First-principles data

crystal, space group, system, functional, result
CaO₆SnTe, P312, T = 600 K, r2SCAN, frequency ω at which the normalized cumulative κ_L of 100 nm grains reaches 50% 90 cm^-1; frequency ω at which the normalized cumulative κ_L of 100 nm grains reaches 90% 228 cm^-1
CaNi5P2, Immm, -, r2SCAN, real part ε_1 of the complex permittivity for 633 nm light -4.3; imaginary part of the dielectric function at 633 nm 15
BaF₄Ni, Cmc2₁, -, PBEsol, formation energy from the elements -2.8 eV/atom
MgZn2S3, P3m1, at 1 GPa, HSE12, computed lowest direct band-gap energy E_dir 3.994 eV
C₂₆H₂₆Cl₄P₂W, P1̄, -, r²SCAN+rVV10, tungsten electric field gradient (V_zz) -31.5 ×10²¹ V/m²; η_Q(W) 0.12; phosphorus electric field gradient (V_zz) -7.61 ×10²¹ V/m²; η_Q(P) 0.14
(H3O)CdCl3, Pnma, -, HSE06, computed direct band gap 5.09 eV; computed band gap including spin-orbit coupling 4.97 eV
Ba₃O₁₄PbV₄, P1̄, -, r2SCAN, hull distance 0.0 meV atom⁻¹; cohesive energy per atom 5.91 eV/atom; ρ_calc 4.91 g/cm3; E_form (SOC) -2.827 eV/atom
Co₂O₈SrV₂, I4₁cd, -, r²SCAN+U, single-crystal elastic constant C11 157 GPa; single-crystal elastic constant C12 67.3 GPa; single-crystal elastic constant C13 63.9 GPa; single-crystal elastic constant C33 143 GPa; single-crystal elastic constant C44 48.2 GPa; single-crystal elastic constant C66 43.3 GPa